With r2SCAN+U, we obtain for BiFeO(AsO$_4$) (space group P$\bar{1}$) an electron density-of-states effective mass of 1.9 m_0, a CB effective density of states at 300 K of 6.7e+19 cm^-3, an energy distance to the next-lowest conduction band with the same spin orientation of 0.20 eV, a hole DOS effective mass of 24 m_0, a N$_v$ at 300 K of 2.9e+21 cm^-3 and an energy separation to the next valence band of the same spin of 0.00 eV.
With HSE06 hybrid DFT, we obtain for germanium incorporated on the silver sublattice (4-fold site) in Ag$_6$SiSO$_8$ (space group I4$_1$/amd) (1 in every 12 substituted) a calculated gap between the highest occupied and lowest unoccupied levels of 0.000 eV.
Calculations on NaEuTi$_2$O$_6$ (space group Pmn2$_1$) with r2SCAN shifted to the HSE06 gap yield a n(0) of 2.22, a high-frequency dielectric constant of 4.93, a real refractive index (589 nm) of 2.33, a birefringence in the long-wavelength limit of 0.014, a birefringence at a wavelength of 589 nm of 0.011 and an Abbe number of 10.
With HSE06 with spin–orbit coupling, we obtain for p-type conduction in HfZr$_2$Pt$_4$Sb$_4$ (space group I$\bar{4}$2m) a Seebeck coefficient at 900 K and a carrier concentration of 1e+18 cm⁻³ of 690 μV K⁻¹, a Seebeck coefficient at 900 K and a carrier concentration of 1e+19 cm⁻³ of 503 μV K⁻¹, a Seebeck coefficient at 900 K and a carrier concentration of 1e+20 cm⁻³ of 309 μV K⁻¹ and a Seebeck coefficient at 900 K and a carrier concentration of 1e+21 cm⁻³ of 134 μV K⁻¹.
With r2SCAN+U, we obtain for TlCuHg$_2$F$_8$ (space group P$\bar{1}$) an average Bader volume of Tl of 18.3 Å3, an average Bader volume of Cu of 10.6 Å3, an average Bader volume of Hg of 17.8 Å3 and an average Bader volume of F of 13.1 Å3.
With r2SCAN meta-GGA, we obtain for Sb$_2$Te$_3$ (space group R$\bar{3}$c) ([1$\bar{1}$00] axis strained uniaxially by -2%) a unit cell dimension a of 7.699 Å, a c-axis length of 21.89 Å, a ρ of 5.327 g/cm3, a mean distance to the closest neighbouring atom of 2.874 Å, a longest center-to-vertex distance in the Sb coordination polyhedron of 3.521 Å and an average Poisson strain of 4.848 %. In experiments on unstrained Sb2Te3 (R-3m), the density is 6.44 g/cm³ (298 K).
With r2SCAN meta-GGA, we obtain for Ba$_2$PtGa$_3$ (space group Pmm2) a magnetization M of 0.00 μB per atom.
Calculations on neutral antisite silver on the tellurium sublattice (next to 5 Ag and 1 Bi) in Ag$_3$BiTe$_4$ (space group C2/m) (24-atom simulation cell) with DFT-LDA yield a density of electronic states g(E) within roughly 0.4 eV on either side of the Fermi level of 0.437 states/eV per atom.
With HSE06 hybrid DFT, we obtain for rock salt InN (space group Fm$\bar{3}$m) ([110] axis strained uniaxially by +3%) a ρ of 8.442 g/cm3, a mean distance to the closest neighbouring atom of 2.289 Å, a shortest In nearest-neighbour distance of 2.289 Å, a longest center-to-vertex distance in the In coordination polyhedron of 2.353 Å and an average Poisson strain of -0.698 %. Experimentally, unstrained InN (hexagonal, P63mc) has a density of 6.88 g/cm³ (298 K).
With HSE06 hybrid DFT, we obtain for a SnO(1 3 0) slab (space group Pmn2$_1$) (terminated by O (out of SnO), with Sn (out of SnO) and SnO beneath, from the bulk band edges) an E$_{vac}$ − E$_{VBM}$ of 5.33 eV. When SnO (P4/nmm) is measured, the surface ionisation energy is 4.65 eV (film, p-type, measured in air, photoelectron spectroscopy in air).
With r2SCAN shifted to the HSE06 gap, we obtain for K2ScCrS4 (space group P2/m) a calculated absorption onset relative to the band gap of 0.25 eV, a photon energy at which the direct absorption coefficient reaches 10 μm⁻¹ of 2.93 eV, an α$_{direct}$ at λ = 589 nm of 0.00 per μm and a theoretical maximum power conversion efficiency of a 0.5 μm thick solar cell from direct absorption of 8.1 %.
Calculations on monoclinic Bi$_2$O$_3$(010) covered by fcc Ag(100) with r2SCAN+rVV10 with HSE06 band edges (remark: this method failed a lab check: a barrier's change between two metals on one substrate) yield a p-type barrier height of 2.19 eV.
With HSE06 hybrid DFT, we obtain for Ca$_2$PbSnTe$_4$ (space group P4/mmm) a calculated smallest direct gap of 0.75 eV and a calculated electronic band gap E$_g$ with SOC included of 0.00 eV.
Calculations on NbVO$_4$ (space group P2$_1$/c) with r2SCAN+U yield an average Bader volume of Nb of 9.1 Å3, an average Bader volume of V of 7.9 Å3 and an average Bader volume of O of 12.2 Å3.
With r2SCAN meta-GGA, we obtain for CuIn$_2$AsS$_2$ (space group I$\bar{4}$m2) a volume per atom of 23.6 Å3/atom.
With r2SCAN meta-GGA, we obtain for BaTb2O4 (space group Pnma) (at 300 K) a phonon frequency below which 50% of the heat is carried of 56 cm⁻¹ and a phonon frequency below which 90% of the heat is carried of 131 cm⁻¹.
With r2SCAN with spin–orbit coupling, we obtain for Cu$_2$HgSiSe$_3$S (space group Cm) (remark: The undoped crystal's own electrons and holes change the coefficient by 10 μV/K or more up to 10¹⁹ per cm³ at 600 K and up to 10²⁰ at 900 K, and the second set's often at heavier doping and lower temperature too. Those values, of which some even have their sign reversed, hang on the gap, and on giving electrons and holes the same relaxation time. r2SCAN usually makes a gap too narrow. HSE06 gives these bands a gap of 1.05 eV) a 300 K undoped thermopower along the axis of third-highest σ of -529 μV K⁻¹, a 600 K undoped thermopower along the axis of third-highest σ of -235 μV K⁻¹ and a 900 K undoped thermopower along the axis of third-highest σ of -139 μV K⁻¹.
Calculations on Ti$_4$InSn (space group C2/m) with r2SCAN meta-GGA yield an unscreened plasma energy of the conduction electrons of 3.36 eV, a smallest eigenvalue of the unscreened plasma frequency tensor of 1.88 eV, a lowest bulk plasmon energy of 15.73 eV, a solar absorptance of an opaque sample of 45 %, a daylight transmittance of a 10 nm film of 22 % and a hyperbolic window width of 0.00 eV.
Calculations on Mg$_2$Tl (space group P$\bar{6}$2m) with r2SCAN meta-GGA yield an energy below which phonons contribute half of the electrical resistivity at 77 K of 5.9 meV.
Calculations on As vacancy in CdGa4As4S (space group R3m) (site 3a at 0 0 0.05) with HSE06 hybrid DFT (remark: further charges may be stable) yield a charge-state transition level (3+/1+) referenced to the VBM of 0.21 eV, a charge-state transition level (3+/1+) under the CBM of 1.03 eV, a charge-state transition level (1+/1−) referenced to the VBM of 0.91 eV and a charge-state transition level (1+/1−) under the CBM of 0.33 eV.
Calculations on a ReRu$_3$Si$_4$(2 1 1) slab (space group Im$\bar{3}$m) with r2SCAN meta-GGA yield a surface energy σ of 2.26 J/m².
Calculations on a RuIn$_3$(1 0 0) slab (space group Pnma) (film 3.6 angstroms in thickness) with r2SCAN meta-GGA yield a calculated band gap of 0.00 eV.
Calculations on LuAlTa$_2$O$_8$ (space group Imm2) (using the ScAlTa$_2$O$_8$ cell parameters) with CAM-B3LYP yield a calculated band gap of 7.66 eV.
Calculations on C$_4$H$_8$GeO$_8$ (space group P2$_1$/c) with r2SCAN+rVV10 yield an energy above the convex hull of 114 meV atom⁻¹, a cohesive energy per atom of 4.60 eV/atom and a ρ of 2.38 g/cm3.